| Crystal | Space group | Method | Result |
|---|---|---|---|
| spinel CdSc2S4 | - | HSE06 | unit-cell volume (56 atoms) 1250 Å³ |
| tetragonal Mg2SeS | P-4m2 | r2SCAN | unit-cell volume 97.72 Å³; number of formula units Z 1 |